Rb2AuBr5 (I4mm) by HSE06 hybrid DFT → calculated energy band gap 1.50 eV
Lu2MgGeO6 (R3, No. 146), -2.4% biaxial strain in the (0001) plane by revPBE0 → calculated energy band gap 7.07 eV
ZrO2 (P42/nmc) by DFT (PBEsol) → calculated energy band gap 4.00 eV; vs observed: band gap = 5.8 eV (tetragonal)
Ga6P2AsSb3 (P3m1, No. 156) by r²SCAN0 (remark: doubtful) → calculated energy band gap 0.63 eV